Calculated properties

When YGeSiH₄BrF₂ [P2/m] is calculated with DFT (r2SCAN), the conventional cell volume is 725.2 Å³ and the number of formula units Z is 4. When ZnBaSbF [P4/nmm] is calculated with r2SCAN+rVV10, the conventional cell volume (Z = 2) is 189.5 Å³. When V₃CaO₆ [P4₂/nmc] is calculated with r2SCAN+U, the conventional cell volume (Z = 4) is 416.0 Å³. When Tl₂LaKI₆ [R3] is calculated with DFT (r2SCAN), the conventional cell volume (hexagonal axes) is 1482 Å³ and the number of formula units Z is 3. We ran r2SCAN+U on CrAgLi₄Cl₈ [Cmmm] and found that its conventional cell volume (Z = 2) is 554.1 Å³. When Fe [Fm3̄m] is calculated with DFT (LDA) (remark: doubtful), the conventional cell volume (4 atoms) is 38.68 Å³ and the volume per atom is 9.670 Å³. When Al3P2As [Imm2] is calculated with PET-MAD-S 1.6 (machine-learned potential), the conventional cell volume is 255.5 Å³ and the number of formula units Z is 2. We ran DFT (r2SCAN) on AgRh₂Sc₄ [R3̄m] and found that its conventional cell volume (hexagonal axes, Z = 3) is 407.2 Å³ and its volume per atom is 19.39 Å³. We ran DFT (PBEsol) on Sn₃Ni₂Co [P3̄m1] and found that its conventional cell volume (6 atoms) is 91.80 Å³ and its volume per atom is 15.30 Å³. When Al₂MgGe₂ [P3̄m1] is calculated with DFT (r2SCAN), the conventional cell volume (5 atoms) is 98.23 Å³. When GeI₂ [Fd3̄m] is calculated with DFT (r2SCAN), the conventional cell volume is 1791 Å³ and the number of atoms in the cell is 48. When Co₃S₄ [Fd3̄m] is calculated with RPBE, the conventional cell volume (Z = 8) is 835.4 Å³. When Pt₂Mo [P6/mmm] is calculated with DFT (r2SCAN), the conventional cell volume (Z = 1) is 46.11 Å³ and the volume per atom is 15.37 Å³. We ran DFT (r2SCAN) on SnZnMg₂O₄ [C2/m] and found that its conventional cell volume is 184.9 Å³ and its number of atoms in the cell is 16. When AlNiK₂F₆ [I4/mmm] is calculated with r2SCAN+U, the conventional cell volume is 269.4 Å³ and the number of formula units Z is 2. We ran DFT (r2SCAN) on WNb₅C₃N₃ [P3m1] and found that its conventional cell volume is 132.3 Å³ and its number of atoms in the cell is 12. We ran GFN1-xTB (tight binding) on wurtzite CuCl and found that its conventional cell volume is 83.66 Å³ and its number of formula units Z is 2. We ran r2SCAN+U+rVV10 on Mn₃Si₂O₉ [Cm] and found that its conventional cell volume (28 atoms) is 317.2 Å³. When Y3Si [Cmcm] is calculated with DFT (r2SCAN), the conventional cell volume (16 atoms) is 452.8 Å³. When Nb [Fd3̄m] is calculated with DFT (LDA), the conventional cell volume (24 atoms) is 437.0 Å³. We ran hybrid DFT (HSE06) on Ba₄SbI₅ [C2/m] and found that its conventional cell volume is 1045 Å³, its number of atoms in the cell is 20 and its volume per atom is 52.27 Å³. When Os₂HfSi₂ [I4/mmm] is calculated with DFT (r2SCAN), the conventional cell volume (Z = 2) is 155.9 Å³. When Zr₂HfN [Cmc2₁] is calculated with MACE-MPA-0 (machine-learned potential), the conventional cell volume (Z = 4) is 287.2 Å³. We ran MACE-MPA-0 (machine-learned potential) on CuY₂S₄ [I4/mmm] and found that its conventional cell volume (14 atoms) is 285.1 Å³. We ran MACE-MPA-0 (machine-learned potential) on Ta2PtAl3 [R-3m] and found that its conventional cell volume (hexagonal axes) is 278.4 Å³, its number of atoms in the cell is 18 and its volume per atom is 15.46 Å³. We ran DFT (PBEsol) on B₃N₂P [I4̄m2] and found that its conventional cell volume (12 atoms) is 91.16 Å³. We ran PBE+D3(BJ) on MoHfTa₂Se₈ [P3m1] and found that its conventional cell volume is 259.3 Å³, its number of formula units Z is 1 and its volume per atom is 21.61 Å³. When WZrNb [Imma] is calculated with hybrid DFT (HSE06), the conventional cell volume (Z = 4) is 229.5 Å³ and the volume per atom is 19.12 Å³. We ran DFT (r2SCAN) on In₇ScO₁₂ [C2/c] and found that its conventional cell volume is 1038 Å³ and its number of atoms in the cell is 80. When Ca2AgAu2 [Immm] is calculated with DFT (r2SCAN), the conventional cell volume (Z = 2) is 234.4 Å³. When ZnMnSr₂O₂Se₂ [Cm] is calculated with PET-OMat-S (machine-learned potential), the conventional cell volume is 351.2 Å³ and the number of atoms in the cell is 16. We ran DFT (LDA) on rock-salt ZrC [Fm-3m] and found that its conventional cell volume (8 atoms) is 99.33 Å³.